At the r2SCAN meta-GGA level, Sr3Ag2O5 in Immm shows a Λ50 at 300 K (phonon BTE, r2SCAN) of 11.0 nm and a 4ph scattering rate Γ_4ph normalised by the total rate for heat-carrying modes at 300 K (BTE with r2SCAN force constants) of 9.6 %.
At the r2SCAN meta-GGA level, LaSnO in P4/nmm shows a Λ50 at 300 K (phonon BTE, r2SCAN) of 5.3 nm and a 4ph scattering rate Γ_4ph normalised by the total rate for heat-carrying modes at 300 K (BTE with r2SCAN force constants) of 11.4 %.